DFT (r2SCAN) gives YAu<sub>2</sub>Al<sub>3</sub> [P6/mmm] a field gradient Vzz (Y) of 3.72 ×10²¹ V/m², a field gradient's asymmetry (Y) of 0.00, a field gradient Vzz (Al) of -0.53 ×10²¹ V/m², a field gradient's asymmetry (Al) of 0.29, a quadrupole coupling size (Al) of 1.87 MHz and a highest NQR line (Al) of 0.553 MHz.

r2SCAN+U predicts that NiTcO<sub>5</sub> [C2/c] has a field gradient Vzz (Ni) of -13.4 ×10²¹ V/m², a field gradient's asymmetry (Ni) of 0.33, a quadrupole coupling size (Ni) of 52.4 MHz, a highest NQR line (Ni) of 26.7 MHz, a field gradient Vzz (Tc) of 4.77 ×10²¹ V/m² and a field gradient's asymmetry (Tc) of 0.58.

DFT (r2SCAN) predicts that Sr<sub>3</sub>Cu<sub>2</sub>Al<sub>9</sub> [Immm] has a field gradient Vzz (Cu) of -0.84 ×10²¹ V/m², a field gradient's asymmetry (Cu) of 0.29, a quadrupole coupling size (Cu) of 4.47 MHz and a highest NQR line (Cu) of 2.27 MHz.

DFT (r2SCAN) gives Zr<sub>2</sub>MoNi [P4/mmm] a field gradient Vzz (Zr) of 4.14 ×10²¹ V/m², a field gradient's asymmetry (Zr) of 0.00, a quadrupole coupling size (Zr) of 17.6 MHz, a highest NQR line (Zr) of 5.29 MHz, a field gradient Vzz (Mo) of 6.50 ×10²¹ V/m² and a field gradient's asymmetry (Mo) of 0.00.